Calculations on trigonal K$_2$O$_8$RbTbV$_2$ in P-3m1, No. 164 with r2SCAN yield a K$_0$ of 51 GPa.

Calculations on tetragonal FeTi$_4$Zn in P4/mmm, No. 123 with r2SCAN yield a K$_0$ of 138 GPa.

With r2SCAN, we obtain for tetragonal FeRu$_2$V$_5$ in I4/mmm, No. 139 a K$_0$ of 193 GPa.

Calculations on hexagonal Ga$_3$MgTi$_5$ in P6$_3$/mcm, No. 193 with r2SCAN yield a K$_0$ of 115 GPa.